DFT results

Calculations on conduction electrons in monoclinic ordered CuGaTe1.5S0.5 (space group C2, No. 5) with r2SCAN with spin–orbit coupling (remark: The undoped crystal's own electrons and holes change the coefficient by 10 μV/K or more up to 10¹⁸ per cm³ at 900 K, and the second set's often at heavier doping and lower temperature too. Those values hang on the gap, and on giving electrons and holes the same relaxation time. r2SCAN usually makes a gap too narrow. HSE06 gives these bands a gap of 1.36 eV) yield a Seebeck coefficient (1e+18 cm⁻³ doping, 600 K) of -418 μV/K, a Seebeck coefficient (1e+19 cm⁻³ doping, 600 K) of -250 μV/K, a Seebeck coefficient (1e+20 cm⁻³ doping, 600 K) of -132 μV/K and a Seebeck coefficient (1e+21 cm⁻³ doping, 600 K) of -69 μV/K.
Calculations on tetragonal V4W3 (space group I4/mmm, No. 139) with r²SCAN yield an elastic tensor component C11 of 382 GPa, an elastic tensor component C12 of 164 GPa, an elastic tensor component C13 of 184 GPa, an elastic tensor component C33 of 360 GPa, an elastic tensor component C44 of 20.4 GPa and an elastic tensor component C66 of 47.2 GPa.
With GGA-PBEsol, we obtain for rhombohedral GaAl6As7 (space group R3m, No. 160) (remark: doubtful) a static relative permittivity of 12.1.
Calculations on tetragonal copper(II) chromite (space group I4_1/amd, No. 141) (calculated at 600 K) with r2SCAN+U yield an a-axis lattice thermal conductivity of a single 100 nm grain of 2.8 W/(m·K), a b-axis κph within one 100 nm crystallite of 2.8 W/(m·K) and a single-grain lattice thermal conductivity κl (c axis, 100 nm grain) of 2.4 W/(m·K).
Calculations on monoclinic PaSnI6 (space group C2/m, No. 12) with r2SCAN+rVV10 yield a calculated E_gap of 1.01 eV.
With r2SCAN+rVV10 with HSE06 band edges, we obtain for Mg on Ga's site in La2CuGaSe5 (space group Cmc21) (in the growth that favours it most) (remark: further charges may be stable) a formation energy at the VBM for charge state -1 of 1.06 eV.
Calculations on NaCu3MnSe4 (space group P-43m) with r2SCAN with spin–orbit coupling yield a local orbital moment on Cu for spin quantisation along the a axis of 0.009 μ_B, a local orbital moment on Mn for spin quantisation along the a axis of 0.026 μ_B and a local orbital moment on Se for spin quantisation along the a axis of 0.007 μ_B.
With r²SCAN, we obtain for orthorhombic Zr2NiAs (space group Amm2, No. 38) a worst-axis ρ0λ of 24.6 ×10⁻¹⁶ Ω m².
With r2SCAN+rVV10, we obtain for triclinic NaCuI2Br6 (space group P-1, No. 2) an energy above the convex hull of 75 meV atom⁻¹, an atomization energy per atom of 2.15 eV atom⁻¹, a mass density of 4.38 g/cm3 and a formation energy with SOC of -0.445 eV atom⁻¹.
With r²SCAN, we obtain for cubic Ba2BiAlO6 (space group Fm-3m, No. 225) a K0 of 146 GPa.
With r²SCAN, we obtain for triclinic AmTeO5 (space group P-1, No. 2) a maximum spin moment within an atomic sphere of 4.49 μ_B.
With r²SCAN, we obtain for CaGaIrO6 (space group P-31c) a u_rms of O along c at 298 K of 0.097 Å and an rms displacement of O perpendicular to c at 298 K of 0.092 Å.
Calculations on SrMgIn2Ga (space group I-4m2) with r²SCAN yield a real part of the dielectric constant at a wavelength of 633 nm of -2.3 and an ε2 at 633 nm of 32.
Calculations on tetragonal MnCuAu (space group I4mm, No. 107) with r²SCAN yield a ηQ(Mn) of 0.00, an absolute value of eQV_zz/h at the manganese nucleus of 1.95 MHz, a highest nuclear quadrupole resonance frequency of manganese of 0.586 MHz, an electric field gradient (EFG) Vzz at copper nuclei of -1.84 ×10²¹ V/m² and a ηQ(Cu) of 0.00.
With r²SCAN, we obtain for Mn6Ni16As7 (space group Fm-3m) an elastic tensor component C11 of 269 GPa, an elastic tensor component C12 of 124 GPa and an elastic tensor component C44 of 76.6 GPa.
Calculations on BaTi4(PO4)6 (space group R-3) with r²SCAN yield a r²SCAN energy gap without spin-orbit interaction of 3.35 eV.
Calculations on holes in orthorhombic Ca2BiO2(AsO4) (space group Cmc2_1, No. 36) with HSE06 with spin–orbit coupling (remark: The holes are so heavy that they may hop rather than move in bands, which the calculation assumes) yield a Seebeck coefficient (1e+18 cm⁻³ doping, 900 K) of 798 μV/K, a Seebeck coefficient (1e+19 cm⁻³ doping, 900 K) of 600 μV/K, a Seebeck coefficient (1e+20 cm⁻³ doping, 900 K) of 400 μV/K and a Seebeck coefficient (1e+21 cm⁻³ doping, 900 K) of 195 μV/K.
With r2SCAN, harmonic, we obtain for tetragonal Nb4N5 (space group I4/m, No. 87) a maximum phonon energy ħω_max (r²SCAN) of 678 cm⁻¹, a lowest cell-doubling phonon frequency (r2SCAN, negative if imaginary) of 95 cm⁻¹, an ω_upper/ω_lower of the lowest phonon gap (r2SCAN, 1 if none) of 1.19 and a harmonic vibrational heat capacity per unit volume at 298 K calculated with r2SCAN of 2.748 MJ/(m³·K).
Calculations on conduction electrons in orthorhombic SnS (tin(II) sulfide) (space group Cmcm, No. 63) with HSE06 with spin–orbit coupling yield a Seebeck coefficient (1e+18 cm⁻³ doping, 300 K) of -455 μV/K, a Seebeck coefficient (1e+19 cm⁻³ doping, 300 K) of -261 μV/K, a Seebeck coefficient (1e+20 cm⁻³ doping, 300 K) of -97 μV/K and a Seebeck coefficient (1e+21 cm⁻³ doping, 300 K) of -32 μV/K.
Calculations on substitutional Zr on the Ac site in trigonal TmAcWO6 (space group P312, No. 149) with r2SCAN with HSE06 band edges (remark: further charges may be stable) yield an unpaired electron number in the q = +1 state of 0.00 and an unpaired electron number in the q = 0 state of 1.
With r²SCAN, we obtain for tetragonal AcZn2PN4 (space group I-42m, No. 121) ((100) biaxial strain, ε = +2.25%) a static relative permittivity of 17.5.
With r²SCAN, we obtain for Cs2O8IBr (space group I-4m2) a V/N of 21.1 Å3/atom.
With r2SCAN shifted to the HSE06 gap, we obtain for tetragonal CsBr2F11 (space group I4/mcm, No. 140) a refractive index in the long-wavelength limit of 1.58, a high-frequency dielectric constant of 2.49, a refractive index at a wavelength of 589 nm of 1.62, a birefringence in the long-wavelength limit of 0.026, a birefringence (λ = 589 nm) of 0.044 and a V-number of 19.
Calculations on orthorhombic BSeF (space group Amm2, No. 38) (in the BSF lattice) with rVV10 yield a min. optical phonon freq. at Γ (imag. as negative) of 93.46 cm⁻¹.
Calculations on tetragonal Tl2VBr4F2 (space group I4/mmm, No. 139) with r2SCAN+U+rVV10 yield a DOS effective mass md* of the conduction band of 24 m0, an effective DOS Nc (T = 300 K) of 3e+21 cm^-3, an energy separation to the next conduction band of the same spin of 0.00 eV, a mh of 0.77 m0, a valence band DOS mass of 0.81 m0 and a 300 K effective density of valence-band states NV of 1.8e+19 cm^-3.
Calculations on LiCu2SbS4 (space group I-42m) with r2SCAN-L (remark: doubtful: it includes the strain energy of another functional's geometry) yield a ΔHf of -0.53 eV atom⁻¹.
With r²SCAN, we obtain for triclinic CuCr2O6(01-1) (space group P-1, No. 2) (outermost layer O, subsurface Cr, from the bulk band edges) a surface ionization potential (IP) of 6.54 eV.
With r2SCAN with HSE06 band edges, we obtain for interstitial Cu in 3R β-CuSCN (space group R3m) a no-phonon line energy for electron trapping by the defect in charge state +1 of 1.75 eV, a dFC (electron capture, initial charge state +1) of 0.59 eV, a free-to-bound emission peak (radiative electron capture, initial q = +1) of 1.16 eV and an emission FWHM at 300 K for electron capture in charge state +1 of 0.45 eV.
With r²SCAN, we obtain for cubic Cs2KRuF6 (space group Fm-3m, No. 225) an energy separation between the spin-up and spin-down valence band maxima of 0.37 eV and a spin splitting between the conduction band edges of 1.58 eV.
With r²SCAN, we obtain for Mg3Pd12Ag (space group P4/mmm) a mean Bader atomic volume of magnesium of 5.3 Å³, a mean Bader atomic volume of palladium of 17.7 Å³ and a mean Bader atomic volume of silver of 14.9 Å³.
With r²SCAN, we obtain for tetragonal Cu5Au4 (space group I4/mmm, No. 139) a volume-normalised absorption cross-section of a small spherical particle in water over 400–700 nm of 29 μm²/μm³ and a volume-normalised absorption cross-section of a small spherical particle in water over 700–1350 nm of 1.6 μm²/μm³.
Calculations on electrons in Ba3Mg2Sb4 (space group C2/m) with r2SCAN with spin–orbit coupling (remark: The undoped crystal's own electrons and holes change the coefficient by 10 μV/K or more up to 10²⁰ per cm³ at 300 K, up to 10²⁰ at 600 K and up to 10²⁰ at 900 K, and the second set's often at heavier doping and lower temperature too. Those values hang on the overlap, and on giving electrons and holes the same relaxation time. r2SCAN can close a real gap. HSE06 gives these bands no gap) yield a Seebeck coefficient (1e+18 cm⁻³ doping, 600 K) of -22 μV/K, a Seebeck coefficient (1e+19 cm⁻³ doping, 600 K) of -25 μV/K, a Seebeck coefficient (1e+20 cm⁻³ doping, 600 K) of -49 μV/K and a Seebeck coefficient (1e+21 cm⁻³ doping, 600 K) of -22 μV/K.